## VC in P-6m2
PBEsol+DMFT results
electronic heat capacity coefficient γ: 7.372 mJ/(mol K²)
lab value: VC (Fm-3m): Sommerfeld coefficient = 3.14 mJ/(mol K²) (nearly stoichiometric, composition closest to 1:1)

## Ag3Ti in Fm-3m
PBEsol+DMFT results
electronic heat capacity coefficient γ: 12.236 mJ/(mol K²)

## PtNiGeSi in Pmm2
PBEsol+DMFT results
electronic heat capacity coefficient γ: 2.508 mJ/(mol K²)

## Co3FeCa2Si2P2 in C2
PBEsol+DMFT results
electronic heat capacity coefficient γ: 17.84 mJ/(mol K²)